trigonal AlSiO3 (P-31m) | SevenNet-0 (machine-learned potential) | unit cell volume: 113.2 Å³ | number of formula units Z: 2 | volume per atom: 11.32 Å³
trigonal Hf2ZrVSe8 (P-3m1) | PBE+D3(BJ) | conventional cell volume (Z = 1): 274.8 Å³
trigonal In6PAs4Sb (P3m1) | LAK | unit cell volume: 368.5 Å³ | number of formula units Z: 1
monoclinic TiRh2Al5 (Cm) | GGA-PBEsol | unit cell volume: 235.7 Å³ | number of atoms in the cell: 16
half-Heusler ScNiSb (F-43m) | WC | volume of the unit cell: 219.7 Å³ | number of atoms in the cell: 12
hexagonal PbZnSe2 (P6_3mc) | GGA-PBEsol | volume of the unit cell: 232.0 Å³ | number of formula units Z: 2
B2OS2 (R3m) | rev-vdW-DF2 | unit cell volume (hexagonal axes): 193.8 Å³ | number of formula units Z: 3
orthorhombic Y4Pt3Ga (Pmm2) | r²SCAN | cell volume: 179.9 Å³ | number of formula units Z: 1 | volume per atom: 22.49 Å³
tetragonal HfZr2SnO8 (P-42m) | GGA-PBEsol | unit cell volume: 132.3 Å³ | number of formula units Z: 1 | volume per atom: 11.03 Å³
Rb2Li3Mn3O8 (C222) | r²SCAN+U | cell volume (Z = 2): 581.4 Å³
rhombohedral Ba2STe (R3m) | revTPSS | unit-cell volume (hexagonal axes): 611.3 Å³ | number of atoms in the cell: 12
β-selenious anhydride | HSE06+D3 | unit-cell volume (12 atoms): 168.8 Å³ | volume per atom: 14.07 Å³
cubic Cu2Ge (Fm-3m) | HSE | volume of the conventional unit cell: 183.2 Å³ | number of atoms in the cell: 12
tetragonal CsCuF3 (P4/mbm) | GGA-PBEsol (remark: doubtful) | volume of the unit cell: 162.6 Å³ | number of formula units Z: 2
tetragonal Mg30FeGeO32 (P4/mmm) | r²SCAN+U | unit cell volume: 606.7 Å³ | number of formula units Z: 1
orthorhombic Zr5Si2As2 (Cmce) | r²SCAN | volume of the unit cell (36 atoms): 687.2 Å³ | volume per atom: 19.09 Å³
orthorhombic LaPtGe2 (Immm) | r²SCAN | unit cell volume: 668.2 Å³ | number of atoms in the cell: 32
1T-tantalum disulphide (P-3m1) | rVV10 | cell volume V: 59.72 Å³ | number of atoms in the cell: 3
orthorhombic Gd3Ni3AlGa2 (Amm2) | SevenNet-0 (machine-learned potential) | volume of the conventional unit cell (18 atoms): 331.3 Å³
monoclinic Sn2S3Se (Cm) | MACE-MPA-0+D3(BJ) (machine-learned potential) | volume of the conventional unit cell (12 atoms): 276.0 Å³
orthorhombic TiGe2 (titanium digermanide) (Cmcm) | r²SCAN | conventional cell volume (12 atoms): 193.1 Å³ | volume per atom: 16.09 Å³
trigonal TiSn2SiO8 (P3m1) | rigid-ion Morse (force field) | cell volume V (12 atoms): 290.7 Å³ | volume per atom: 24.22 Å³
CdZnO2 (P3m1) | GGA-PBE | volume of the conventional unit cell: 58.54 Å³ | number of formula units Z: 1
cubic FePdSb6 (Pn-3) | r²SCAN+rVV10 | unit cell volume (32 atoms): 779.2 Å³
cubic PbSiO3 (lead(II) metasilicate) (Pm-3m) | PET-OMat-S (machine-learned potential) | unit cell volume: 52.56 Å³ | number of formula units Z: 1
K2Si2O5 (Cc) | HSE06+D3 | volume of the unit cell: 1597 Å³ | number of atoms in the cell: 108
hexagonal Li3Ba3SbBi2 (P-62m) | BEEF-vdW | unit cell volume: 306.4 Å³ | number of atoms in the cell: 9
tetragonal TaTiRu2 (P4/mmm) | GGA-PBEsol | unit cell volume (4 atoms): 59.09 Å³
Co2Ni2AlSi7 (Fmm2) | GGA-PBE | cell volume V: 635.0 Å³ | number of formula units Z: 4
tetragonal GaGe2As (I-42d) | r²SCAN+rVV10 | unit-cell volume (16 atoms): 366.7 Å³
monoclinic Mg3ZnO4 (P2_1/m) | rigid-ion Morse (force field) | unit cell volume: 150.5 Å³ | number of atoms in the cell: 16
orthorhombic K3Cd2F7 (Cmc2_1) | r²SCAN | volume of the conventional unit cell: 826.1 Å³ | number of formula units Z: 4